When the (0001) surface plane of hafnium cobalt boride HfCo3B2 (space group P6/mmm) (top layer HfB2, then 3 Co and, on the other side, top layer 3 Co, then HfB2) is calculated with r²SCAN, the mean specific surface energy is 3.74 J/m² and the average of the principal surface stresses (mean of both faces, tension positive) is 2.6 N/m.